DFT results

crystal  symmetry  functional  result
NaMn2Cl6  C2/m  r²SCAN+U  Mn–Cl nearest-neighbor distance 2.38 Å; Na–Cl nearest-neighbor distance 2.83 Å
CoIrPt  I4mm  DFT-r2SCAN  Co–Ir nearest-neighbor distance 2.57 Å; Co–Pt nearest-neighbor distance 2.65 Å
Hf2AgAu  Pmma  DFT-r2SCAN  Hf–Au nearest-neighbor distance 2.84 Å; shortest Ag–Ag bond length 2.86 Å
Sc12Ni6Bi  Im-3  DFT-r2SCAN  shortest Ni–Ni bond length 2.37 Å; Sc–Ni nearest-neighbor distance 2.41 Å; Sc–Bi nearest-neighbor distance 3.24 Å